Simulation summary

We ran r2SCAN+rVV10 on BaSrMgWO6 (F-43m) and found that its total magnetic moment is 0.00 μB/formula unit.
When FeRhPd₂ (P4mm, #99) is calculated with r2SCAN, the total spin moment is 4.91 μB/formula unit.